Computed values

PBEsol+DMFT at 600 K, paramagnetic gives Ti4MgN5 [Immm] an effective mass enhancement from dynamical mean-field theory of 1.17, a DMFT electronic specific heat coefficient per formula unit of 8.5 mJ/(mol K²), an equal-time local moment from DMFT of 1.406 μ_B, a DMFT local moment m_loc on long timescales of 0.08 μ_B and a computed paramagnetic-phase band gap from dynamical mean-field theory of 0.0 eV.